{"formula": "Ge2 Hf1 N8 Si3", "sg": "R-3m, #166", "xc": "PET-OMat-S+D3(BJ) (machine-learned potential)", "unit cell volume (hexagonal axes) [Å³]": 408.0, "number of formula units Z": 3}
{"formula": "Ru2InSb5", "sg": "P21", "xc": "r²SCAN+rVV10", "volume of the conventional unit cell [Å³]": 1958, "number of atoms in the cell": 80, "volume per atom [Å³]": 24.48}
{"formula": "Np1 Po1", "sg": "R-3m, #166", "xc": "r²SCAN+rVV10", "unit cell volume (hexagonal axes) [Å³]": 200.8, "number of formula units Z": 3, "volume per atom [Å³]": 33.47}
{"formula": "Be1 Se2 Zn1", "sg": "R3m, #160", "xc": "GGA-PBEsol", "volume of the conventional unit cell (hexagonal axes) [Å³]": 235.0, "number of atoms in the cell": 12, "volume per atom [Å³]": 19.58}
{"formula": "Ge2 Na2 O7 Th1", "sg": "C2/c, #15", "xc": "r²SCAN", "unit cell volume [Å³]": 703.7, "number of formula units Z": 4, "volume per atom [Å³]": 14.66}
{"formula": "Hg2SeTe", "sg": "C2", "xc": "SevenNet-l3i5+D3(BJ) (machine-learned potential)", "unit cell volume [Å³]": 1031, "number of atoms in the cell": 32}
{"formula": "G-phase Zr6Co16Ge7", "xc": "GGA-PBE", "volume of the unit cell (Z = 4) [Å³]": 1549}
{"formula": "Au1 Pt6 Sb1", "sg": "Fm-3m, #225", "xc": "PET-OMat-S (machine-learned potential)", "unit cell volume [Å³]": 527.5, "number of atoms in the cell": 32}
{"formula": "half-Heusler MgPtSb", "sg": "F-43m, #216", "xc": "HSE12", "unit cell volume [Å³]": 246.4, "number of formula units Z": 4}
{"formula": "pseudobrookite-type MgTi2O5", "xc": "GGA-PBE", "cell volume [Å³]": 373.0, "number of atoms in the cell": 32}
{"formula": "Cs1 Mo2 O8 Sc1", "sg": "P-3m1, #164", "xc": "HSE", "conventional cell volume [Å³]": 244.2, "number of atoms in the cell": 12}
{"formula": "Fr2AgBr6", "sg": "Fm-3m", "xc": "r²SCAN", "unit cell volume [Å³]": 1265, "number of formula units Z": 4}